DFT results

1. CaNb2O4 (space group Pmma): r²SCAN magnetic moment per formula unit 0.00 μB
2. Cu2HgO4 (space group P-1): r²SCAN net magnetic moment 0.00 μB per formula unit
3. AuGeAs (space group P213): r2SCAN+rVV10 total spin moment per formula unit 0.00 μB
4. Li2CdSnTe4 (space group I-42m): HSE06+D3 magnetic moment per formula unit 0.00 μB
5. Fe-langasite Ba3Fe3TaSi2O14: r2SCAN+U magnetic moment per formula unit 5.00 μB
6. TaMo2ReS8 (space group P3m1): LDA magnetic moment 0.18 μB per formula unit
7. VCu3P2 (space group P21): r2SCAN+rVV10 (remark: the magnetic order is undecided) net moment 0.26 μB/formula unit
8. La8Pt3Te5 (space group R-3m): r²SCAN magnetic moment 0.00 μB per formula unit
9. SrIr2O6 (space group P-31m): r²SCAN (remark: the magnetic order is undecided) total spin moment per formula unit 0.00 μB
10. FeCoPt (space group P-6m2): r²SCAN (remark: another spin order may be lower) net magnetic moment per f.u. 5.18 μ_B
11. MnNbF6 (space group P-1): r2SCAN+U net magnetic moment per f.u. 0.00 μ_B
12. Mn2SeTe (space group P-6m2): SCAN net magnetic moment per f.u. 0.00 μ_B
13. Mn5Co4Al9 (space group C2/m): r²SCAN net magnetic moment per f.u. 12.83 μ_B
14. Co2NiPd5 (space group P2/m): mBEEF (remark: another spin order may be lower) total magnetic moment 6.47 μB/formula unit
15. Ba3TiTe5 (space group Imm2): r2SCAN+rVV10 (remark: the magnetic order is undecided) net magnetic moment per f.u. 0.75 μ_B
16. ZrGeP (space group P4/nmm): r²SCAN net magnetic moment per f.u. 0.00 μ_B
17. BeHgGe2P4 (space group I-4): r²SCAN magnetic moment 0.00 μB per formula unit
18. Cs2AmS3 (space group C2/m): r2SCAN+rVV10 total spin moment 0.00 μB per formula unit
19. NaLiGd2O4 (space group P2/c): r²SCAN total magnetic moment 0.00 μB per formula unit
20. Ba2HfMnO6 (space group Fm-3m): WC (remark: not the ground state) total magnetic moment per formula unit 3.0 μB
21. Co6OsAl (space group P-6m2): r²SCAN (remark: the magnetic order is undecided) total magnetic moment 8.35 μB per formula unit
22. PdCdAs (space group I4/mmm): r²SCAN total magnetic moment 0.00 μB/formula unit
23. Ba3Sr2Ir (space group C2/c): r2SCAN+rVV10 magnetic moment 0.22 μB/formula unit
24. PbS3 (space group P21/m): r²SCAN magnetic moment 0.00 μB/formula unit